Simulation summary

Within r²SCAN+rVV10, NaSi₂P₅ (C2/m, No. 12) is found to have an energy of formation of -0.24 eV per atom.
Lu3Rh3As2 (P-62m) was studied in r2SCAN, where its energy of formation equals -1.18 eV per atom.
Ni3In2Ga (P6/mmm) was studied in r²SCAN+rVV10, where its energy of formation equals -0.24 eV per atom.
Be₇NbO₉F (P2, No. 3) was studied in r2SCAN, where its energy of formation equals -2.98 eV per atom.